[GGA-PBEsol] sodium cobalt nickel oxide (Na2CoNiO4) [P-3m1]: unit cell volume = 76.39 Å³, number of atoms in the cell = 8, volume per atom = 9.549 Å³
[MS-B86bl] cesium zinc fluoride (Cs2ZnF5) [P4/mmm]: volume of the conventional unit cell (8 atoms) = 188.6 Å³
[optB88-vdW] La2S2Te [P-3m1]: unit cell volume (5 atoms) = 153.5 Å³
[r2SCAN+SOC] SrZrAu2 intermetallic [P4/mmm]: cell volume (4 atoms) = 93.50 Å³
[MACE-MPA-0 (machine-learned potential)] cobalt palladium platinum telluride (CoPd2PtTe6) [R-3]: volume of the conventional unit cell (hexagonal axes) = 710.6 Å³, number of formula units Z = 3
[r2SCAN meta-GGA] Be2Si3C4 [P-4m2]: volume of the unit cell (Z = 1) = 81.99 Å³
[r2SCAN+rVV10] In4Te3Se [P2/c]: unit cell volume = 454.4 Å³, number of formula units Z = 2
[HSE06 hybrid DFT] ZnCu2SiTeS3 [Cm]: cell volume V (16 atoms) = 323.4 Å³
[r2SCAN0] malayaite (SnCaSiO5): unit cell volume = 385.9 Å³, number of atoms in the cell = 32
[HSE06 hybrid DFT] Bi2PS [R-3m]: unit cell volume (hexagonal axes) = 294.8 Å³, number of formula units Z = 3
[PET-OMat-S (machine-learned potential)] Co2Fe intermetallic [C2/c]: cell volume V (12 atoms) = 132.7 Å³, volume per atom = 11.06 Å³
[GGA-PBEsol] BaSr3 intermetallic [Fm-3m]: unit cell volume = 846.4 Å³, number of formula units Z = 4, volume per atom = 52.90 Å³
[r2SCAN meta-GGA] RhAg2Cu3 intermetallic [P3m1]: unit cell volume = 83.82 Å³, number of formula units Z = 1
[r2SCAN meta-GGA] CaCu4As2 [R-3m]: unit cell volume (hexagonal axes) = 332.8 Å³, number of formula units Z = 3
[EAM (force field)] TaTi2WMo2 intermetallic [P4/mmm]: unit cell volume = 99.13 Å³, number of formula units Z = 1
[rev-vdW-DF2] zirconium molybdenum tungsten oxide (ZrMoWO8) [P3m1]: cell volume = 179.0 Å³, number of atoms in the cell = 11
[r2SCAN meta-GGA] BiAgOTe [P4/nmm]: unit cell volume (Z = 2) = 169.9 Å³
[HSE06 hybrid DFT] Ta3Li2 intermetallic [I4/mmm]: conventional cell volume (Z = 2) = 174.3 Å³
[r2SCAN+D3(BJ)] Ag4OSe [P4mm] (remark: doubtful: it relaxed to a cell whose proportions differ from the given one's by over 8%): volume of the unit cell = 121.7 Å³, number of formula units Z = 1
[PET-OMAD-S (machine-learned potential)] Ru [Cmcm]: unit cell volume (4 atoms) = 53.24 Å³
[r2SCAN+SOC] Mg3PCl3 [Pm]: cell volume V = 191.2 Å³, number of formula units Z = 1, volume per atom = 27.32 Å³
[GGA-PBE] GaInNSb [Pmm2]: unit cell volume = 88.03 Å³, number of formula units Z = 1
[r2SCAN meta-GGA] LaP2O4I [P4/mmm]: conventional cell volume (Z = 1) = 126.7 Å³
[GGA-PBEsol] manganese chromium selenide (MnCr2Se4) [P-1]: unit cell volume = 129.2 Å³, number of formula units Z = 1
[OFR2] CrCo3 intermetallic [Pm-3m] (remark: doubtful: the cell isn't fully relaxed): volume of the unit cell = 41.71 Å³, number of formula units Z = 1, volume per atom = 10.43 Å³
[DFT-LDA] Pt2Hf3SSe9 [P3m1]: unit-cell volume (Z = 1) = 326.8 Å³
[revTPSS] Ti3ZrN2S2 [P3m1]: volume of the unit cell (8 atoms) = 102.4 Å³
[PBEsol+D3(BJ)] barium carbide (Ba2C) [P4/nmm]: unit-cell volume = 254.7 Å³, number of formula units Z = 2
[r2SCAN meta-GGA] Co4Zn [I4/m]: volume of the conventional unit cell = 112.5 Å³, number of atoms in the cell = 10
[vdW-DF2] FeB-type TiB: cell volume V (8 atoms) = 88.00 Å³, volume per atom = 11.00 Å³
[r2SCAN meta-GGA] Na4SiSe4 [P-421c]: unit-cell volume (Z = 2) = 456.8 Å³, volume per atom = 25.38 Å³
[r2SCAN+rVV10] Am2Cs5S4AtCl8 [Immm]: conventional cell volume (40 atoms) = 1358 Å³, volume per atom = 33.94 Å³